Computed values

- Fr3O3Sc (C2/m, monoclinic): r2SCAN+rVV10 unit cell volume (28 atoms) 726.6 Å³
- AuCu4Hf (F-43m, cubic): MS-B86bl unit cell volume 324.1 Å³, number of formula units Z 4, volume per atom 13.50 Å³
- Hf2SnV (P4/mmm, tetragonal): r²SCAN unit cell volume (Z = 1) 78.00 Å³
- MgSe4Ta2 (Pnnm, orthorhombic): r²SCAN unit-cell volume 286.6 Å³, number of atoms in the cell 14